Computed values

r2SCAN+U+rVV10 predicts that CrC₃O₆ (space group P-1) has a unit cell volume of 829.6 Å³, a number of atoms in the cell of 80 and a volume per atom of 10.37 Å³.

r2SCAN gives intermetallic Mn₂NiGa (space group P4/nmm) a unit cell volume of 105.3 Å³, a number of formula units Z of 2 and a volume per atom of 13.16 Å³.

LDA predicts that ordered Mg₀.₇₅Cd₀.₂₅O (space group Pm-3m) has a unit cell volume (8 atoms) of 83.10 Å³.

MS1 gives the tin sulfide SnS₂ (space group Pnnm) a unit cell volume of 162.3 Å³ and a number of atoms in the cell of 6.

PBEsol gives SnSi2Ge (space group Imm2) a unit cell volume of 381.2 Å³ and a number of formula units Z of 4.

PET-MAD-S 1.6 (machine-learned potential) predicts that Y4BSeS2 (space group Cmmm) has a unit cell volume (Z = 2) of 348.4 Å³.

LDA gives Si₂SeS₂ (space group Cc) a unit cell volume (20 atoms) of 522.6 Å³ and a volume per atom of 26.13 Å³.

rev-vdW-DF2 gives MoReTe4 (space group P-6m2) a unit cell volume (Z = 1) of 152.9 Å³ and a volume per atom of 25.49 Å³.

r2SCAN gives the barium lead oxide BaPb₂O₃ (space group Immm) a unit cell volume of 226.3 Å³ and a number of formula units Z of 2.

AM05 gives Mg3Au3Ge (space group R-3m) a unit cell volume (hexagonal axes) of 406.2 Å³, a number of formula units Z of 3 and a volume per atom of 19.34 Å³.

PBEsol gives the molybdenum titanium carbide MoTiC₂ (space group P-6m2) a unit cell volume of 46.71 Å³ and a number of atoms in the cell of 4.

MACE-MPA-0 (machine-learned potential) gives the lead silicide Pb₅Si₃ (space group Pm) a unit cell volume of 261.9 Å³ and a number of atoms in the cell of 8.